First-principles data

Q: What does r2SCAN+rVV10 give for Sn3Se2S in P-3m1?
A: The N_5s(E_F) of Sn in states/(eV·Sn atom) is 0.003, the N_5p(E_F) of Sn in states/(eV·Sn atom) is 0.012, the N_4p(E_F) of Se in states/(eV·Se atom) is 0.005 and the N_3p(E_F) of S in states/(eV·S atom) is 0.004.

Task: estimate the DFT (r2SCAN) result for Y₅Ir₄Si₁₄ in P2₁/c.
Answer: N_4d(E_F) of Y in states/(eV·Y atom) 0.48, N_5d(E_F) of Ir in states/(eV·Ir atom) 0.47 and N_3p(E_F) of Si in states/(eV·Si atom) 0.20

Q: What does DFT (r2SCAN) give for PdGeAs4 in P21/c?
A: The N_4d(E_F) of Pd in states/(eV·Pd atom) is 0.14, the N_4s(E_F) of Ge in states/(eV·Ge atom) is 0.075, the N_4p(E_F) of Ge in states/(eV·Ge atom) is 0.052, the N_4s(E_F) of As in states/(eV·As atom) is 0.023 and the N_4p(E_F) of As in states/(eV·As atom) is 0.19.

Task: estimate the DFT (r2SCAN) result for Mg2Ru2SnGe in P4mm.
Answer: N_4d(E_F) of Ru in states/(eV·Ru atom) 0.76, N_5s(E_F) of Sn in states/(eV·Sn atom) 0.005, N_5p(E_F) of Sn in states/(eV·Sn atom) 0.19, N_4s(E_F) of Ge in states/(eV·Ge atom) 0.026 and N_4p(E_F) of Ge in states/(eV·Ge atom) 0.20